Calculated properties

r²SCAN+rVV10 predicts that TcTl2Br4Cl2 [#12] has a magnetic moment per atom of 0.0 μB per atom.

r²SCAN+U predicts that MgV4Sb2P6O24 [#5] has a magnetic moment per atom of 0.0 μB per atom.